Rb4LuSbCl12 [P4/mmm] | HSE06 | calculated bandgap 2.3 eV
TiTa5W6 [Immm] | r²SCAN | width of the hyperbolic frequency range 0.00 eV | avg. Im ε_inter for λ from 800 to 2500 nm 20
Sr2YRh4Sb3 [P-4m2], neutral native Sr interstitial, relative to the pure elements, supercell of 30 atoms | HSE06 (remark: doubtful: it includes the strain energy of another functional's geometry) | energy of formation 3.1 eV
AlIn3P4 [Pm-3m] | HSE06 | density of states N(E) averaged over approximately EF ± 0.2 eV 0.464 states/eV per atom
Sr5SSe4 [Immm] | PBEsol | formation energy -2.1 eV/atom
aluminum arsenide (100) [F-43m]/iron diphosphide (101) [Pnnm] interface | r²SCAN+rVV10 | ideal work of separation 2.28 J/m^2 | shortest nearest-neighbour distance across the interface 2.32 Å | interface dipole potential step ΔV 0.823 eV
Zr2AsPTeSe [Cm] | RPA@r²SCAN | ΔH_mix relative to Zr2As2TeSe (Imm2) and Zr2P2TeSe (Imm2) 0.174 meV per atom
C11H15N3OS [P-1] | r²SCAN+rVV10 shifted to the HSE06 gap | RI at 589 nm (vibration direction 44° from a) 1.56 | refractive index at 589 nm at 23° to the c axis 1.80 | n(589 nm) at 42° from the b axis 2.04
Tl on InP(110) | r²SCAN with HSE06 band edges (remark: this method failed a lab check: a barrier's change between two contacts on one III–V crystal; this method failed a lab check: a barrier's change between two nitrides or other such compounds on Si or Ge) | electron injection barrier 0.37 eV | hole injection barrier 0.96 eV
wurtzite zinc monoxide [P63mc], Cu-vacancy pair (Cu_Zn–Va_O) | HSE06 | metastable transition level ε(+1/0) measured from the VBM 2.10 eV | metastable transition level ε(+1/0) measured down from the CBM 0.43 eV | metastable transition level ε(0/−1) measured from the VBM 1.77 eV | metastable transition level ε(0/−1) measured down from the CBM 0.76 eV
NbW5V2 [I4/mmm] | rMS-RPBEl | density of states N(E) averaged over approximately EF ± 0.2 eV 0.522 states/eV per atom
Rb2CaCeO4 [P2/m] | r²SCAN | B0 75 GPa